Calculated properties

Within HSE06 + SOC, ScInTe3 (Cmc2_1) is found to have an intrinsic σ/τ at 600 K of 0.0015 ×10¹⁸ per Ω m s and an intrinsic σ/τ at 900 K of 0.041 ×10¹⁸ per Ω m s.
Ag4GeO5 (I4) was studied in r2SCAN, where its electron effective mass m* equals 0.41 mₑ.
Ge(SeO3)2 (Pa-3) was studied in r2SCAN, where its Ge root mean square displacement (1D RMSD) at 0 K equals 0.035 angstrom, its Se root mean square displacement (1D RMSD) at 0 K equals 0.038 angstrom and its O root mean square displacement (1D RMSD) at 0 K equals 0.059 angstrom.
Sr vacancy in scheelite-type SrMoO4 (I41/a) was studied in r²SCAN with HSE06 band edges (remark: further charges may be stable), where its emission FWHM at 300 K for electron capture in charge state -1 equals 0.76 eV.